Computed values

Q: What does DFT-r2SCAN give for SiTaC2 (space group R-3m, no. 166)?
A: The resistivity times mean free path, ρλ (in the basal plane) is 11.85 10⁻¹⁶ Ω m² and the resistivity times mean free path, ρλ (along c) is 9.128 10⁻¹⁶ Ω m².

Task: estimate the DFT-r2SCAN result for ZrNbMoC2 (space group R3m, no. 160).
Answer: resistivity times mean free path, ρλ (in the basal plane) 17.39 10⁻¹⁶ Ω m², resistivity times mean free path, ρλ (along c) 19.26 10⁻¹⁶ Ω m², Poisson's ratio (Hill average) 0.261, longitudinal speed of sound in a polycrystal 7.263 km/s, transverse speed of sound in a polycrystal 4.129 km/s and elastic Debye temperature 577.4 K